Calculated properties

We ran GGA-PBE on VMn2LiS4 (I-42m) and found that its density is 3.01 g/cm³, its energy above competing phases is 109 meV/atom and its cohesive energy is 4.17 eV/atom. When ordered Mg0.75Cd0.25 (P6_3/mmc) is calculated with PET-OMat-S (machine-learned potential), the volume is 22 Å³ per atom.